Simulation summary

r2SCAN gives Y3InO6 (space group Cmc2_1) an occupation n_4d per Y atom of 1.2, an occupied Y 4d band centre relative to the VBM of -2.09 eV, an occupation n_5s per In atom of 0.6, an occupied In 5s band centre relative to the VBM of -4.60 eV, an occupation n_5p per In atom of 0.7 and an occupied In 5p band centre relative to the VBM of -2.61 eV.
r2SCAN predicts that Nb2PtZn3 (space group P6_3/mmc) has a CIELAB lightness L* of 78, a redness (a*) of 3, a color parameter b* of 1 and a C* of 3.
r2SCAN+U predicts that BaMo2O3(PO4)(P2O7) (space group Cc) has an EFG Vzz (Ba) of -8.19 ×10²¹ V/m², a ηQ(Ba) of 0.41, a magnitude of e²qQ/h at the Ba site of 46.8 MHz and a highest ν_NQR(Ba) of 24.0 MHz.
RPBE predicts that Magnéli phase Ti4O7 has an enthalpy of formation of -2.79 eV atom⁻¹. Measurements on it find a formation enthalpy of -3389.6 kJ/mol (298 K).
r2SCAN with spin–orbit coupling predicts that Ca2Ir2Si (space group C2/c) (remark: The undoped crystal's own electrons and holes change the coefficient by 10 μV/K or more up to 10²¹ per cm³ at 300 K, up to 10²¹ at 600 K and up to 10²¹ at 900 K, and the second set's often at heavier doping and lower temperature too. Those values, of which some even have their sign reversed, hang on the overlap, and on giving electrons and holes the same relaxation time. HSE06 gives these bands no gap) has a largest principal value of the undoped σ/τ tensor at room temperature of 210 ×10¹⁸ per Ω m s, a largest principal value of the undoped σ/τ tensor at 600 K of 210 ×10¹⁸ per Ω m s, a largest principal value of the undoped σ/τ tensor at 900 K of 200 ×10¹⁸ per Ω m s, an undoped σ/τ along the second-best conducting axis at room temperature of 55 ×10¹⁸ per Ω m s, an undoped σ/τ along the second-best conducting axis at 600 K of 57 ×10¹⁸ per Ω m s and an undoped σ/τ along the second-best conducting axis at 900 K of 60 ×10¹⁸ per Ω m s.
r2SCAN with spin–orbit coupling predicts that holes in the valence band of MgSc2Se4 spinel has a thermoelectric power (TEP) at room temperature with doping of 1e+18 per cubic centimetre of 511 μV K⁻¹, a thermoelectric power (TEP) at room temperature with doping of 1e+19 per cubic centimetre of 315 μV K⁻¹, a thermoelectric power (TEP) at room temperature with doping of 1e+20 per cubic centimetre of 138 μV K⁻¹ and a thermoelectric power (TEP) at room temperature with doping of 1e+21 per cubic centimetre of 40 μV K⁻¹.
PET-MAD-S 1.6 (machine-learned potential) predicts that SrMg2Zn2 (space group I4/mmm) has a bulk modulus B of 37 GPa.
r2SCAN predicts that Mg6Ag5In (space group Immm) (remark: metallic, and in good metals electrons carry most of the heat) has a Pugh's ratio B/G of 2.40, a vl of 4.16 km/s, a shear sound velocity of 2.15 km/s, a mean sound speed of 2.41 km/s, a T_Debye of 271 K and a κL,min of 0.67 W/(m·K).
r2SCAN predicts that ScNi6P4 (space group P-6m2) has a SC transition temperature (mu star = 0.10) of 0.15 K and a SC transition temperature (mu star = 0.16) of 0.00 K.
HISS predicts that Hf2TiS6 (space group C2/m) has a computed band gap of 1.69 eV.
HSE06 predicts that S on Br's site in C12H18Br4 (space group Cc) (site 4a at 0.29 0.46 0.64) has a (+/0) thermodynamic transition level above the valence band edge of 0.11 eV, a (+/0) thermodynamic transition level below the conduction band edge of 5.24 eV, a (0/-) thermodynamic transition level above the valence band edge of 2.90 eV and a (0/-) thermodynamic transition level below the conduction band edge of 2.46 eV.
r2SCAN gives Ta2C (space group Pnma) an ε2 at 3 eV excluding the intraband (Drude) term of 16 and an ε2 at 5 eV excluding the intraband (Drude) term of 11.
r2SCAN+rVV10 gives Cu2BeGeTe4(001) surface (space group I-4) (a half layer of CuGe termination above 2 Te, from the bulk band edges) an E_vac − E_VBM of 4.65 eV.
HSE06 predicts that NiAu4 (space group I4/m) has a frequency of the highest optical mode at Γ in the computed cell of 163.8 1/cm.
rVV10 predicts that a nanosheet of ZrS2 (space group R-3m) (5 layers) has a reciprocal of the direction-averaged inverse hole effective mass of 2.563 m_e.
r2SCAN with spin–orbit coupling gives mobile electrons in 1T-HfS2 (remark: The undoped crystal's own electrons and holes change the coefficient by 10 μV/K or more up to 10¹⁸ per cm³ at 900 K, and the second set's often at heavier doping and lower temperature too. Those values hang on the gap, and on giving electrons and holes the same relaxation time. r2SCAN usually makes a gap too narrow. HSE06 gives these bands a gap of 1.84 eV) a thermoelectric power (TEP) at room temperature with doping of 1e+18 per cubic centimetre of -602 μV K⁻¹, a thermoelectric power (TEP) at room temperature with doping of 1e+19 per cubic centimetre of -405 μV K⁻¹, a thermoelectric power (TEP) at room temperature with doping of 1e+20 per cubic centimetre of -218 μV K⁻¹ and a thermoelectric power (TEP) at room temperature with doping of 1e+21 per cubic centimetre of -84 μV K⁻¹.
HSE06 gives TiRh2Ni (space group P4/mmm) a frequency of the lowest Γ-point optical mode (negative values denote imaginary frequencies) of 175.3 1/cm.
r2SCAN gives LaCuAs (space group P6_3/mmc) a frequency of the lowest Γ-point optical mode (negative values denote imaginary frequencies) of 88.85 1/cm.
r2SCAN predicts that BaRhIr2Ga4 (space group R-3m) has an enthalpy of formation of -0.59 eV atom⁻¹.
r2SCAN predicts that HfCu (space group P4/nmm) has a real part of the dielectric constant at a wavelength of 633 nm of 8.2 and an ε2 at 633 nm of 24.
r2SCAN+U gives HfWO4 (space group I4_1/amd) a magnetic moment per atom of 0.33 Bohr magnetons per atom.
r2SCAN+rVV10 predicts that Ag2SnTeSe2(110) surface (space group Cmc2_1) (AgSnTeSe termination above Ag) has a surface energy σ of 0.38 J/m^2.
PBEsol gives a nanosheet of Sb2SeS2 (+1.5% biaxial strain in its plane) an average electron effective mass of 0.20 m_e.
r2SCAN predicts that Ge2Si (space group P-3m1) has a unit-cell parameter a of 3.953 Å and a c lattice constant of 19.34 Å.